{"formula": "Li2TaNbO6", "sg": "R3", "xc": "r2SCAN", "r2SCAN-BTE phonon thermal conductivity at 300 K, maximised over all directions [W/mK]": 5.87}
{"formula": "chalcopyrite AgAlS2", "sg": "I-42d", "xc": "r2SCAN", "r2SCAN-BTE phonon thermal conductivity at 300 K, maximised over all directions [W/mK]": 1.14}